{"compound": "Sr₃V₂O₈", "space_group": "R-3m", "method": "r²SCAN", "average Bader volume of Sr [Å^3]": 16.5, "average Bader volume of V [Å^3]": 7.2, "average Bader volume of O [Å^3]": 14.9}
{"compound": "ZrTi₂Te₄", "space_group": "C2/m", "method": "r2SCAN+rVV10", "average Bader volume of Zr [Å^3]": 15.9, "average Bader volume of Ti [Å^3]": 12.0, "average Bader volume of Te [Å^3]": 35.0}